First-principles data

Fe2BaS3 (#63) / r²SCAN+rVV10 / unit cell volume: 527.5 Å³ / number of formula units Z: 4
AlInN2 (#156) / DFT (PBE) / volume of the conventional unit cell (16 atoms): 212.3 Å³ / volume per atom: 13.27 Å³
RhRuHf2 (#225) / DFT (r2SCAN) / cell volume V: 272.0 Å³ / number of atoms in the cell: 16
GaYSeO6 (#149) / DFT (r2SCAN) / unit cell volume (Z = 1): 103.0 Å³ / volume per atom: 11.44 Å³